Simulation summary

1. Ta3Be2B4 (C2/m): r²SCAN calculated band gap with spin-orbit coupling 0.00 eV
2. HfPdPtZn (I-4m2): r²SCAN calculated band gap with spin-orbit coupling 0.00 eV
3. BP0.762As0.238O4 (I-4), random alloy: HSE06 calculated band gap with spin-orbit coupling 7.77 eV
4. Co5NiPt4 (Pmmm): r²SCAN calculated band gap with spin-orbit coupling 0.00 eV
5. YSc3(BO3)4 (P-1): HSE06 calculated band gap with spin-orbit coupling 6.26 eV
6. Rb3MgPa3S8 (R-3m): r2SCAN+rVV10 calculated band gap with spin-orbit coupling 0.00 eV
7. (Sc0.75Lu0.25)2O3 (Ia-3), random alloy: HSE06 calculated band gap with spin-orbit coupling 5.55 eV
8. Sc6SnSe3S2 (C2/m): HSE06 calculated band gap with spin-orbit coupling 0.00 eV
9. Cd0.875Zn0.125GeP2 (I-42d), random alloy: HSE06 calculated band gap with spin-orbit coupling 1.72 eV
10. RaRh4O8 (R-3m): HSE06 calculated band gap with spin-orbit coupling 0.00 eV
11. BaPtAg (P-6m2): r²SCAN calculated band gap with spin-orbit coupling 0.00 eV
12. Nb2SnB (P63/mmc): r²SCAN calculated band gap with spin-orbit coupling 0.00 eV